DFT results

Formula & Symmetry & Functional & Result \\
\hline
InGe$_{2}$SbTe$_{5}$ & P3m1 & r2SCAN+rVV10 & electrons per atom (filled shells, In 5s) 1.2; band centre from the Fermi level (filled shells, In 5s) -6.01 eV; electrons per atom (filled shells, In 5p) 1.8; electrons per atom (filled shells, Ge 4s) 1.8; band centre from the Fermi level (filled shells, Ge 4s) -7.64 eV; electrons per atom (filled shells, Ge 4p) 2.3 \\
MgZnCaBa & F$\bar{4}$3m & GGA-PBEsol & formation energy -0.07 eV/atom \\